DFT results

r2SCAN gives LaCu9Al2 (I41/amd) an imaginary part of the dielectric constant due to interband transitions at 0.5 eV of 171, an imaginary part of the dielectric constant due to interband transitions at 0.75 eV of 70, an imaginary part of the dielectric constant due to interband transitions at 1 eV of 42, an imaginary part of the dielectric constant due to interband transitions at 1.25 eV of 22, an imaginary part of the dielectric constant due to interband transitions at 1.5 eV of 14 and an imaginary part of the dielectric constant due to interband transitions at 2 eV of 9.0. r2SCAN with spin–orbit coupling predicts that conduction electrons in BaTe3 (barium tritelluride) (P-421m) (remark: The undoped crystal's own electrons and holes change the coefficient by 10 μV/K or more up to 10¹⁸ per cm³ at 900 K, and the second set's often at heavier doping and lower temperature too. Those values hang on the gap, and on giving electrons and holes the same relaxation time. r2SCAN usually makes a gap too narrow. HSE06 gives these bands a gap of 1.38 eV) has a thermoelectric power at 900 K and a carrier density of 1e+18 cm⁻³ of -483 uV/K, a thermoelectric power at 900 K and a carrier density of 1e+19 cm⁻³ of -472 uV/K, a thermoelectric power at 900 K and a carrier density of 1e+20 cm⁻³ of -285 uV/K and a thermoelectric power at 900 K and a carrier density of 1e+21 cm⁻³ of -123 uV/K.